First-principles data

PBE gives polydymite (trinickel tetrasulfide) a net magnetic moment of 0.00 μB per formula unit.
LDA predicts that Fe3SSe2 [P63/mmc] (remark: another spin order may be lower) has a magnetic moment of 7.11 μB/formula unit.
r²SCAN predicts that Na3AlH6 [P21/c] has a net magnetic moment of 0.00 μB/formula unit.
SCAN predicts that CrRbTe₂ [R3m, No. 160] has a magnetic moment per formula unit of 3.0 μB.
OFR2 predicts that Mn₂RuSi [F-43m, No. 216] (remark: doubtful; other calculations of this phase find no net moment) has a net magnetic moment per f.u. of 2.01 Bohr magnetons.
r²SCAN gives Au₃Ti [R-3m, No. 166] (remark: another spin order may be lower) a magnetic moment of 1.99 μB per formula unit.
r²SCAN gives Cu₂Ga₆Nd [P4/mmm, No. 123] (remark: 4f moments left out) a total spin moment per formula unit of 0.00 μB.
r²SCAN gives 2H beta-copper thiocyanate a magnetic moment of 0.00 μB/formula unit.